CuV4S8 in F-43m by r2SCAN => mean Bader basin volume (Cu) 13.1 Å³, mean Bader basin volume (V) 9.0 Å³, mean Bader basin volume (S) 22.2 Å³
YbAlB4 in Cmmm by r2SCAN => mean Bader basin volume (Yb) 12.8 Å³, mean Bader basin volume (Al) 4.5 Å³, mean Bader basin volume (B) 10.5 Å³
Rb2ScUSe4 in P2/m, No. 10 by r²SCAN+rVV10 => mean Bader basin volume (Rb) 28.0 Å³, mean Bader basin volume (Sc) 11.5 Å³, mean Bader basin volume (U) 22.4 Å³, mean Bader basin volume (Se) 36.7 Å³
Ce(SeO3)2 in P2_1/c, No. 14 by r2SCAN => mean Bader basin volume (Ce) 15.4 Å³, mean Bader basin volume (Se) 15.1 Å³, mean Bader basin volume (O) 14.7 Å³
NdCo2Ge2 in I4/mmm by r2SCAN => mean Bader basin volume (Nd) 19.0 Å³, mean Bader basin volume (Co) 13.8 Å³, mean Bader basin volume (Ge) 18.3 Å³
ZrCoSn in P-62m, No. 189 by r2SCAN => mean Bader basin volume (Zr) 14.8 Å³, mean Bader basin volume (Co) 16.9 Å³, mean Bader basin volume (Sn) 21.2 Å³
CaLaGa3S7 in P2_1, No. 4 by r2SCAN => mean Bader basin volume (Ca) 14.9 Å³, mean Bader basin volume (La) 21.9 Å³, mean Bader basin volume (Ga) 12.5 Å³, mean Bader basin volume (S) 30.4 Å³
Fe3Pa(BO3)4 in P1, No. 1 by r²SCAN+U => mean Bader basin volume (Fe) 9.1 Å³, mean Bader basin volume (Pa) 15.5 Å³, mean Bader basin volume (B) 1.5 Å³, mean Bader basin volume (O) 13.1 Å³